First-principles data

| Crystal | Symmetry | Case | Functional | Remark | Seebeck coefficient at 600 K (doping 1e+18 per cm³) [μV/K] | Seebeck coefficient at 600 K (doping 1e+19 per cm³) [μV/K] | Seebeck coefficient at 600 K (doping 1e+20 per cm³) [μV/K] | Seebeck coefficient at 600 K (doping 1e+21 per cm³) [μV/K] |
|---|---|---|---|---|---|---|---|---|
| bismuth telluride (Bi2Te3) | #12 | positive charge carriers (holes) | r2SCAN with spin–orbit coupling | The undoped crystal's own electrons and holes change the coefficient by 10 μV/K or more up to 10¹⁹ per cm³ at 300 K, up to 10²⁰ at 600 K and up to 10²⁰ at 900 K, and the second set's often at heavier doping and lower temperature too. Those values, of which some even have their sign reversed, hang on the gap, and on giving electrons and holes the same relaxation time. r2SCAN usually makes a gap too narrow. HSE06 gives these bands a gap of 0.13 eV | -32 | 2 | 168 | 81 |